Crystal  Symmetry  Method  Remark  Result
P63/mmc AlTi4N3(0001) on Imma Zn2SnO4(101) [spinel (111)]  -  r2SCAN+rVV10 with HSE06 band edges  this method failed a lab check: a barrier's change between two metals on one substrate  Schottky barrier to the conduction band -0.560 eV; Schottky barrier to the valence band 3.38 eV
PmSe  Fm-3m  r²SCAN  -  density ρ 7.16 g cm⁻³; E_hull (compound itself excluded from the hull) -66 meV per atom; DOS(EF) 0.49 per eV per atom
TiRhBa2O6  Fm-3m  HSE  -  calculated energy gap for one spin direction 2.84 eV
Tl3YS3  P21/m  r2SCAN+rVV10  -  heat of formation -1.18 eV atom⁻¹